First-principles data

| compound | symmetry | method | result |
|---|---|---|---|
| Ir₂TiMgSb₂ | P4̄m2, tetragonal | DFT-r2SCAN | conventional cell volume (6 atoms) 119.0 Å³; volume per atom 19.84 Å³ |
| Pt₂TeSe₄ | C2/m, monoclinic | r2SCAN+rVV10 | conventional cell volume (42 atoms) 952.6 Å³; volume per atom 22.68 Å³ |
| half-Heusler PtHfGe | F4̄3m, cubic | DFT-r2SCAN | volume of the conventional unit cell (12 atoms) 231.2 Å³ |
| MnNb₈ | C2/m, monoclinic | DFT-r2SCAN | unit cell volume 315.5 Å³; number of atoms in the cell 18 |
| Tl₂AsBi | I4̄2d, tetragonal | SevenNet-0 (machine-learned potential) | unit cell volume (Z = 4) 601.0 Å³; volume per atom 37.56 Å³ |
| LaTiTaO6 | Pna21 | DFT-r2SCAN | cell volume (Z = 4) 452.9 Å³; volume per atom 12.58 Å³ |
| MoWSiGe₃ | Amm2, orthorhombic | DFT-r2SCAN | cell volume V 175.6 Å³; number of formula units Z 2 |
| TeO2 | P42/mnm | DFT-PBE | cell volume (6 atoms) 92.28 Å³ |
| SnSi11 | R3 | DFT-r2SCAN | conventional cell volume (hexagonal axes) 761.8 Å³; number of formula units Z 3; volume per atom 21.16 Å³ |
| Hg₃Ba₅ | P6₃/mcm, hexagonal | DFT-r2SCAN | volume of the conventional unit cell 685.1 Å³; number of formula units Z 2; volume per atom 42.82 Å³ |
| RbTi₂P₃O₁₂ | R3̄c, rhombohedral | RPBE | unit cell volume (hexagonal axes) 1507 Å³; number of atoms in the cell 108 |
| W₃B₄ | Immm, orthorhombic | DFT-PBEsol | volume of the unit cell (Z = 2) 134.1 Å³ |
| Pt₂Rh₅ | C2/m, monoclinic | DFT-r2SCAN | unit cell volume 198.2 Å³; number of formula units Z 2 |
| Zr₃STe₅ | P3m1, trigonal | DFT (LDA) | unit cell volume (9 atoms) 239.3 Å³ |
| ZrCl4 | P2/c | optB86b-vdW | unit cell volume (Z = 2) 273.1 Å³; volume per atom 27.31 Å³ |
| BaMnNpO5 | C2/c | r2SCAN+U | volume of the unit cell 533.8 Å³; number of atoms in the cell 32; volume per atom 16.68 Å³ |